DFT results

| Crystal | Space group | Functional | VRH shear modulus G [GPa] | VRH Young's modulus [GPa] | ΔE (vs. I4/mmm phase) [meV/atom] | Poisson's ratio (Hill) | vL (polycrystal) [km/s] | Transverse acoustic velocity vT in polycrystalline form [km/s] |
|---|---|---|---|---|---|---|---|---|
| RuAl2 | Cmcm | PET-OMAD-S (machine-learned potential) | 96.39 | 241.9 | 18.86 | 0.255 | 6.825 | 3.914 |